With r2SCAN, we obtain for Ag1 Cu1 Pd4 (P4/mmm) a reflectance (450 nm) of 57 %, a reflectance (550 nm) of 63 %, a reflectance (633 nm) of 66 % and a reflectance (650 nm) of 67 %.